DFT results

| Formula | Space group | Functional | Result | experiment |
|---|---|---|---|---|
| CoAg$_{3}$Zn$_{4}$ | P4/mmm | DFT (r2SCAN) | convex hull distance ΔE$_{hull}$ 38 meV atom⁻¹; atomisation energy per atom 2.42 eV per atom; Fermi-level density of states 0.25 per eV per atom; unenhanced Sommerfeld coefficient γ 4.72 mJ/(mol K²); density 9.12 g/cc | - |
| SrBi$_{2}$Cu$_{2}$O$_{4}$Te$_{2}$ | I4/mmm | r²SCAN+rVV10 | convex hull distance ΔE$_{hull}$ 77 meV atom⁻¹; atomisation energy per atom 4.08 eV per atom; Fermi-level density of states 0.33 per eV per atom; unenhanced Sommerfeld coefficient γ 8.6 mJ/(mol K²); density 7.35 g/cc; formation energy per atom including spin-orbit coupling -1.126 eV per atom | - |
| Ag$_{4}$HfF$_{10}$ | I4/m | DFT (r2SCAN) | convex hull distance ΔE$_{hull}$ 45 meV atom⁻¹; atomisation energy per atom 3.95 eV per atom; Fermi-level density of states 0.38 per eV per atom; unenhanced Sommerfeld coefficient γ 13.5 mJ/(mol K²); density 6.63 g/cc; formation energy per atom including spin-orbit coupling -2.174 eV per atom | - |
| Y$_{6}$In$_{5}$Al | Cmmm | DFT (r2SCAN) | convex hull distance ΔE$_{hull}$ 41 meV atom⁻¹; atomisation energy per atom 3.93 eV per atom; Fermi-level density of states 0.46 per eV per atom; unenhanced Sommerfeld coefficient γ 13.0 mJ/(mol K²); density 6.05 g/cc | - |
| Mo$_{2}$CuAl$_{5}$ | P4/mmm | DFT (r2SCAN) | convex hull distance ΔE$_{hull}$ 50 meV atom⁻¹; atomisation energy per atom 4.45 eV per atom; Fermi-level density of states 0.10 per eV per atom; unenhanced Sommerfeld coefficient γ 1.84 mJ/(mol K²); density 5.59 g/cc | - |
| TiMoSn | I4/mmm | DFT (r2SCAN) | convex hull distance ΔE$_{hull}$ 97 meV atom⁻¹; atomisation energy per atom 4.68 eV per atom; Fermi-level density of states 0.85 per eV per atom; unenhanced Sommerfeld coefficient γ 6.00 mJ/(mol K²); density 7.63 g/cc; formation energy per atom including spin-orbit coupling -0.153 eV per atom | - |
| V8Al3 | C2/m | DFT (r2SCAN) | convex hull distance ΔE$_{hull}$ 105 meV atom⁻¹; atomisation energy per atom 4.55 eV per atom; Fermi-level density of states 0.85 per eV per atom; unenhanced Sommerfeld coefficient γ 22.1 mJ/(mol K²); density 5.35 g/cc | - |
| TiFeCoZn | Pmmm | DFT (r2SCAN) | convex hull distance ΔE$_{hull}$ 169 meV atom⁻¹; atomisation energy per atom 4.00 eV per atom; Fermi-level density of states 0.29 per eV per atom; unenhanced Sommerfeld coefficient γ 2.72 mJ/(mol K²); density 7.47 g/cc | - |
| PuNi$_{4}$ | C2/m | DFT (r2SCAN) | convex hull distance ΔE$_{hull}$ 1 meV atom⁻¹; atomisation energy per atom 4.61 eV per atom; Fermi-level density of states 0.97 per eV per atom; unenhanced Sommerfeld coefficient γ 11.40 mJ/(mol K²); density 11.74 g/cc; formation energy per atom including spin-orbit coupling -0.265 eV per atom | density 11.3 g/cm³ (PuNi4 type, monoclinic, X-ray) |
| CaLaPd$_{5}$Si$_{2}$ | P4/mmm | DFT (r2SCAN) | convex hull distance ΔE$_{hull}$ 36 meV atom⁻¹; atomisation energy per atom 4.83 eV per atom; Fermi-level density of states 0.42 per eV per atom; unenhanced Sommerfeld coefficient γ 8.91 mJ/(mol K²); density 7.88 g/cc | - |
| monoclinic Hg3UCl6 | No. 15 | r²SCAN+rVV10 | convex hull distance ΔE$_{hull}$ 40 meV atom⁻¹; atomisation energy per atom 2.97 eV per atom; Fermi-level density of states 0.04 per eV per atom; unenhanced Sommerfeld coefficient γ 0.9 mJ/(mol K²); density 5.65 g/cc; formation energy per atom including spin-orbit coupling -1.363 eV per atom | - |
| Zr3Cu4Ga4 | Immm | DFT (r2SCAN) | convex hull distance ΔE$_{hull}$ 0.0 meV atom⁻¹; atomisation energy per atom 4.48 eV per atom; Fermi-level density of states 0.31 per eV per atom; unenhanced Sommerfeld coefficient γ 8.0 mJ/(mol K²); density 7.72 g/cc | - |
| HfTi$_{2}$InB | P4/mmm | DFT (r2SCAN) | convex hull distance ΔE$_{hull}$ 35 meV atom⁻¹; atomisation energy per atom 5.32 eV per atom; Fermi-level density of states 0.27 per eV per atom; unenhanced Sommerfeld coefficient γ 3.20 mJ/(mol K²); density 7.71 g/cc; formation energy per atom including spin-orbit coupling -0.458 eV per atom | - |
| Zr$_{6}$ZnGa$_{5}$ | Immm | DFT (r2SCAN) | convex hull distance ΔE$_{hull}$ 125 meV atom⁻¹; atomisation energy per atom 4.68 eV per atom; Fermi-level density of states 0.65 per eV per atom; unenhanced Sommerfeld coefficient γ 18.4 mJ/(mol K²); density 7.16 g/cc | - |
| Sr$_{5}$Ni$_{2}$Sb | I4/mcm | DFT (r2SCAN) | convex hull distance ΔE$_{hull}$ 100 meV atom⁻¹; atomisation energy per atom 2.93 eV per atom; Fermi-level density of states 0.67 per eV per atom; unenhanced Sommerfeld coefficient γ 12.56 mJ/(mol K²); density 4.34 g/cc; formation energy per atom including spin-orbit coupling -0.326 eV per atom | - |
| Ba$_{2}$LaReO$_{6}$ | Fm-3m | DFT (r2SCAN) | convex hull distance ΔE$_{hull}$ 41 meV atom⁻¹; atomisation energy per atom 6.07 eV per atom; Fermi-level density of states 0.42 per eV per atom; unenhanced Sommerfeld coefficient γ 9.8 mJ/(mol K²); density 7.22 g/cc; formation energy per atom including spin-orbit coupling -2.812 eV per atom | - |
| Sr$_{2}$Au$_{3}$ZnGa$_{4}$ | P-4m2 | DFT (r2SCAN) | convex hull distance ΔE$_{hull}$ 6 meV atom⁻¹; atomisation energy per atom 3.26 eV per atom; Fermi-level density of states 0.41 per eV per atom; unenhanced Sommerfeld coefficient γ 9.6 mJ/(mol K²); density 8.76 g/cc; formation energy per atom including spin-orbit coupling -0.607 eV per atom | - |
| Mg$_{6}$Ga$_{10}$Al | P-31m | DFT (r2SCAN) | convex hull distance ΔE$_{hull}$ 146 meV atom⁻¹; atomisation energy per atom 2.49 eV per atom; Fermi-level density of states 0.37 per eV per atom; unenhanced Sommerfeld coefficient γ 14.8 mJ/(mol K²); density 4.52 g/cc | - |
| MAX-phase Ti$_{2}$GeC | - | DFT (r2SCAN) | convex hull distance ΔE$_{hull}$ 0.0 meV atom⁻¹; atomisation energy per atom 6.10 eV per atom; Fermi-level density of states 0.39 per eV per atom; unenhanced Sommerfeld coefficient γ 3.72 mJ/(mol K²); density 5.63 g/cc | Sommerfeld coefficient 4.8 mJ/(mol K²) (MAX phase, low-temperature heat capacity), density 5.68 g/cm³ (theoretical density from lattice parameters) |
| Ba$_{3}$O | Cmme | r²SCAN+rVV10 | convex hull distance ΔE$_{hull}$ 37 meV atom⁻¹; atomisation energy per atom 3.76 eV per atom; Fermi-level density of states 0.83 per eV per atom; unenhanced Sommerfeld coefficient γ 7.84 mJ/(mol K²); density 3.30 g/cc | - |
| Sc$_{2}$AgSn$_{4}$ | I4/mmm | DFT (r2SCAN) | convex hull distance ΔE$_{hull}$ 83 meV atom⁻¹; atomisation energy per atom 3.76 eV per atom; Fermi-level density of states 0.44 per eV per atom; unenhanced Sommerfeld coefficient γ 7.21 mJ/(mol K²); density 6.67 g/cc; formation energy per atom including spin-orbit coupling -0.334 eV per atom | - |
| FeRh$_{3}$ | Cmmm | DFT (r2SCAN) | convex hull distance ΔE$_{hull}$ 26 meV atom⁻¹; atomisation energy per atom 5.34 eV per atom; Fermi-level density of states 0.93 per eV per atom; unenhanced Sommerfeld coefficient γ 8.80 mJ/(mol K²); density 11.25 g/cc | - |
| Ca$_{4}$Al$_{2}$Sn$_{5}$ | P2/m | DFT (r2SCAN) | convex hull distance ΔE$_{hull}$ 76 meV atom⁻¹; atomisation energy per atom 3.38 eV per atom; Fermi-level density of states 0.27 per eV per atom; unenhanced Sommerfeld coefficient γ 7.2 mJ/(mol K²); density 4.32 g/cc; formation energy per atom including spin-orbit coupling -0.487 eV per atom | - |
| TaWNi$_{14}$ | P4/mmm | DFT (r2SCAN) | convex hull distance ΔE$_{hull}$ 35 meV atom⁻¹; atomisation energy per atom 5.14 eV per atom; Fermi-level density of states 0.79 per eV per atom; unenhanced Sommerfeld coefficient γ 29.6 mJ/(mol K²); density 11.03 g/cc; formation energy per atom including spin-orbit coupling -0.070 eV per atom | - |